## cubic NaAg₃TiS₄ (#215)
hybrid DFT (HSE06) results
calculated E_g: 2.48 eV

## monoclinic HgPaI₆ (#12)
r2SCAN+rVV10 results
calculated E_g: 0.10 eV

## rhombohedral Pt₃Te₂ (#155), +1.5% (112̄0) biaxial strain
N12-SX results
calculated E_g: 0.00 eV

## rhombohedral Bi₄Te₃ (#166)
HSE06+D3(BJ) results
calculated E_g: 0.00 eV

## tetragonal CuZn₂AlS₄ (#82)
B3PW91 results
calculated E_g: 3.25 eV

## trigonal Ra₃Rh₂H₁₂ (#164)
hybrid DFT (HSE06) results
calculated E_g: 4.04 eV

## rhombohedral Sb₄S₃SeTe₂ (#160)
rVV10 results
calculated E_g: 0.23 eV

## orthorhombic Sr₆SbSe₄ (#63)
hybrid DFT (HSE06) results
calculated E_g: 0.19 eV

## rhombohedral LaPd₃H₆ (#146)
vdW-DF-cx results
calculated E_g: 0.00 eV

## Ru3Co3CuNi (Pmm2)
hybrid DFT (HSE06) results
calculated E_g: 0.00 eV

## SrMgAsF (P4/nmm)
DFT (r2SCAN) results
calculated E_g: 1.94 eV

## Zr3Ni8Zn (R3m)
DFT (r2SCAN) results
calculated E_g: 0.00 eV